First-principles data

iron vanadium oxide (FeV2O6) (C2/c) by Boltzmann equation in r2SCAN+U → κC/(κP + κC) at T = 300 K (r2SCAN+U phonon BTE) 22.43 %, mean relative phonon linewidth at 300 K (BTE, r2SCAN+U) 4.23 %
F11 Li4 O1 V3 (P1) by Boltzmann equation in r2SCAN+U → κC/(κP + κC) at T = 300 K (r2SCAN+U phonon BTE) 39.00 %, mean relative phonon linewidth at 300 K (BTE, r2SCAN+U) 5.60 %
ilmenite-type nickel titanate by Boltzmann equation in r2SCAN+U → κC/(κP + κC) at T = 300 K (r2SCAN+U phonon BTE) 4.00 %, mean relative phonon linewidth at 300 K (BTE, r2SCAN+U) 2.00 %